Computed values

r2SCAN+rVV10 predicts that As2P (C2/m) (at 300 K) has a median group speed of heat-carrying modes in the direction of poorest heat conduction of 1.1 km s⁻¹ and a median relaxation time τ of the heat carriers in the most thermally resistive direction of 35 ps. r²SCAN predicts that Li3Mg2NpS6 (C2/m) has an average volume of lithium atoms by Bader partitioning of 3.7 Å³, an average volume of magnesium atoms by Bader partitioning of 5.7 Å³, an average volume of neptunium atoms by Bader partitioning of 17.4 Å³ and an average volume of sulfur atoms by Bader partitioning of 30.0 Å³. r2SCAN+rVV10 gives Ba5SiO4Br6 (C2/c) a bulk modulus K of 37 GPa. r²SCAN predicts that La3Ni2Sn4 (C2/m) has a ΔEf of -0.71 eV/atom. r²SCAN gives the (110) surface of ScRh3C (Pm-3m) (terminated by a half layer of Rh, with ScRhC beneath) a surface energy γ of 2.12 J m⁻². r2SCAN+rVV10 predicts that Cmcm NiB(010) on P63/mmc K3Sb(10-11) (remark: this method failed a lab check: work of separation) has a work of separation W_sep of 0.964 J m⁻². r²SCAN gives the (100) surface of Pt8Al21 (I41/a) (Al-terminated, with Al and Al beneath and, on the other side, Al-terminated, with Al and Pt2Al3 beneath) an average surface energy of the two slab faces of 1.41 J m⁻² and a directionally averaged mean tensile surface stress f of 2.2 N/m. r2SCAN with HSE06 band edges predicts that a V(Ca) center in SrCaO2 (I41/amd) has a no. of unpaired electrons for defect charge -1 of 1 and a no. of unpaired electrons for defect charge -2 of 0.00. r²SCAN gives BaZn(SeO3)2 (P21/c) an RMS atomic displacement (Ba, a axis, 298 K) of 0.115 angstrom, an rms displacement u_rms of Ba along [010] at T = 298 K of 0.120 angstrom, an rms vibrational amplitude of barium in the c direction at 298 K of 0.105 angstrom, an RMS atomic displacement (Zn, a axis, 298 K) of 0.110 angstrom, an rms displacement u_rms of Zn along [010] at T = 298 K of 0.122 angstrom and an rms vibrational amplitude of zinc in the c direction at 298 K of 0.116 angstrom. r²SCAN gives SnGeO4 (Cmmm) a Sn root mean square displacement (1D RMSD) at 298 K of 0.052 angstrom, a Ge root mean square displacement (1D RMSD) at 298 K of 0.054 angstrom and an O root mean square displacement (1D RMSD) at 298 K of 0.069 angstrom. HSE predicts that Ba4Cu3Zn (Pmm2) has a N(E) within ~0.4 eV of EF of 0.642 states/eV per atom. DD-PBE0 predicts that AlGaS5 (I-4) has a computed band gap Eg of 2.77 eV. r²SCAN predicts that Tl3Ca2HgF9 (P-3m1) has a principal EFG component Vzz at the Ca site of -0.25 ×10²¹ V/m², a η of the EFG at Ca of 0.00, an unsigned quadrupole coupling constant (QCC) of Ca of 0.251 MHz and a highest-frequency Ca NQR line of 0.054 MHz. r²SCAN predicts that the (10-11) surface of HfZr3N4 (R-3m) (N-terminated, with Zr and Hf beneath and, on the other side, N-terminated, with Zr, N and Zr beneath) has an average surface energy of the two slab faces of 2.58 J m⁻² and a directionally averaged mean tensile surface stress f of 0.0 N/m. r2SCAN with HSE06's shift predicts that amorphous Ga52In39Sn9 oxide (remark: a learned potential made the glass) has a RI at 633 nm of 1.999. r²SCAN gives TiNiPtIn (F-43m) a DOS at EF with SOC of 0.81 per eV per atom. r²SCAN gives Y2AlB2 (Cmmm) a ΔEf of -0.50 eV/atom. r2SCAN+U predicts that TiPO4 (Pnma) has an energy above the convex hull of 35 meV/atom and a D_calc of 3.30 g/cm^3. r²SCAN gives Ca3Zn2Sn7 (P2/m) an average volume of calcium atoms by Bader partitioning of 15.9 Å³, an average volume of zinc atoms by Bader partitioning of 19.6 Å³ and an average volume of tin atoms by Bader partitioning of 32.8 Å³. r²SCAN gives MgAgAu6 (P-6m2) an Ag 4d orbital occupancy per atom of 9.9, a barycentre of the filled part of the Ag 4d band referenced to the Fermi energy of -4.53 eV, an Au 5d orbital occupancy per atom of 9.8 and a barycentre of the filled part of the Au 5d band referenced to the Fermi energy of -4.49 eV. PBEsol+DMFT gives Ru5Pt4 (I4/mmm) (+3% uniaxial deformation along [110], cell otherwise fixed) a max. long-lived d moment (PM state) of 0.172 Bohr magnetons, a max. instantaneous d moment of 1.610 Bohr magnetons and a quasi-particle mass in units of the bare band mass of 1.184. r²SCAN gives Sr2InGa (P21/m) a site-resolved magnetic moment (In) of -0.10 Bohr magnetons and a site-resolved magnetic moment (Ga) of 0.14 Bohr magnetons. r²SCAN predicts that Zr3Al3C (Fd-3m) has an unscreened plasma energy of the conduction electrons of 2.19 eV, a lowest-energy plasmon of 16.73 eV, a total solar absorptance of an opaque surface of 46 %, a light transmittance τv of a 10 nm layer of 25 % and an average interband ε₂ between 800 and 2500 nm of 34. r²SCAN gives PmHoO2Te (P21/m) (remark: 4f levels left out) an energy above the convex hull of 1 meV/atom, a D_calc of 7.40 g/cm^3 and a formation energy with SOC of -3.239 eV/atom. r²SCAN predicts that the Ga(Mg)–N(O) pair in rock-salt MgO has a (+2/+1) thermodynamic transition level above the valence band edge of -0.24 eV, a (+1/0) thermodynamic transition level above the valence band edge of 0.90 eV and a (0/-2) thermodynamic transition level above the valence band edge of 5.57 eV. r²SCAN predicts that ZrPd2Zn3 (P6/mmm) has a wavelength of the reflectance dip of 390 nm and a R_min at the reflectivity dip of 41 %. r2SCAN+rVV10 gives PbTiO3 (R-3) an rms vibrational amplitude of lead in the c direction at 298 K of 0.113 angstrom, an rms thermal displacement of Pb atoms normal to the c axis at 298 K of 0.097 angstrom, an rms vibrational amplitude of titanium in the c direction at 298 K of 0.143 angstrom, an rms thermal displacement of Ti atoms normal to the c axis at 298 K of 0.076 angstrom, an rms vibrational amplitude of oxygen in the c direction at 298 K of 0.139 angstrom and an rms thermal displacement of O atoms normal to the c axis at 298 K of 0.090 angstrom. r2SCAN on a learned potential's paths gives O migration by the interstitial mechanism in BaLa2O4 (Pnma) (charge: -2, path: the easiest) a migration energy ΔEm of 1.00 eV. r²SCAN gives Na4SnS4 (P-421c) a low-frequency dielectric constant of 7.9. HSE06+D3 predicts that SbICl6 (P-421m) has a D_calc of 2.759 g/cm^3, a mean NN distance of 2.360 angstrom, a lattice parameter a of 9.734 angstrom, a unit cell dimension c of 5.861 angstrom and a ⟨dNN⟩ (Sb site, 4-fold coordination) of 2.252 angstrom. r²SCAN gives CrFeCoAl (F-43m) a site-resolved magnetic moment (Cr) of 2.26 Bohr magnetons, a site-resolved magnetic moment (Fe) of -1.71 Bohr magnetons, a site-resolved magnetic moment (Co) of 1.39 Bohr magnetons and a site-resolved magnetic moment (Al) of -0.03 Bohr magnetons. DD-RSH-CAM gives MgScNO (Pmma) a computed minimum vertical band gap of 3.979 eV.